Simulation summary

According to r²SCAN shifted to the HSE06 gap, PtSrGeO6 (P-31c, No. 163) has a computed E_onset − Eg of 0.00 eV, a photon energy at which the direct absorption coefficient reaches 10 μm⁻¹ of 0.50 eV, a 589 nm absorption coefficient due to k-conserving transitions of 16 per μm and a maximum theoretical PV efficiency for a 0.5-micrometer-thick absorber (direct absorption only) of 12.0 %.
According to r²SCAN shifted to the HSE06 gap, AuPdRb2O4 (Amm2, No. 38) has a computed E_onset − Eg of 0.12 eV, a photon energy at which the direct absorption coefficient reaches 10 μm⁻¹ of 1.39 eV and a maximum theoretical PV efficiency for a 0.5-micrometer-thick absorber (direct absorption only) of 26.8 %.
According to r²SCAN+U shifted to the HSE06 gap, WFeMn2O6 (P1, No. 1) has a computed E_onset − Eg of 0.09 eV, a photon energy at which the direct absorption coefficient reaches 10 μm⁻¹ of 2.90 eV, a 589 nm absorption coefficient due to k-conserving transitions of 0.00 per μm and a maximum theoretical PV efficiency for a 0.5-micrometer-thick absorber (direct absorption only) of 16.0 %.
At the r²SCAN shifted to the HSE06 gap level, chalcopyrite GaAs0.5P0.5 shows a computed E_onset − Eg of 0.05 eV, a photon energy at which the direct absorption coefficient reaches 10 μm⁻¹ of 3.07 eV, a 589 nm absorption coefficient due to k-conserving transitions of 0.95 per μm and a maximum theoretical PV efficiency for a 0.5-micrometer-thick absorber (direct absorption only) of 19.3 %.
At the r²SCAN shifted to the HSE06 gap level, CdTlLiO3 (P21/m, No. 11) shows a computed E_onset − Eg of 0.61 eV, a photon energy at which the direct absorption coefficient reaches 10 μm⁻¹ of 2.90 eV, a 589 nm absorption coefficient due to k-conserving transitions of 1.2 per μm and a maximum theoretical PV efficiency for a 0.5-micrometer-thick absorber (direct absorption only) of 18.2 %.
At the r²SCAN shifted to the HSE06 gap level, Ca3ThZr2N6 (C2/m) shows a computed E_onset − Eg of 0.14 eV, a photon energy at which the direct absorption coefficient reaches 10 μm⁻¹ of 2.30 eV, a 589 nm absorption coefficient due to k-conserving transitions of 5.5 per μm and a maximum theoretical PV efficiency for a 0.5-micrometer-thick absorber (direct absorption only) of 21.8 %.
According to r²SCAN+rVV10 shifted to the HSE06 gap, Ba2AlCrTe5 (Cmc21) has a computed E_onset − Eg of 0.41 eV, a photon energy at which the direct absorption coefficient reaches 10 μm⁻¹ of 1.43 eV, a 589 nm absorption coefficient due to k-conserving transitions of 9.1 per μm and a maximum theoretical PV efficiency for a 0.5-micrometer-thick absorber (direct absorption only) of 17.7 %.
At the r²SCAN+rVV10 shifted to the HSE06 gap level, Hg7Ag2P8I6 (C2/m, No. 12) shows a computed E_onset − Eg of 0.27 eV, a photon energy at which the direct absorption coefficient reaches 10 μm⁻¹ of 1.85 eV and a maximum theoretical PV efficiency for a 0.5-micrometer-thick absorber (direct absorption only) of 25.0 %.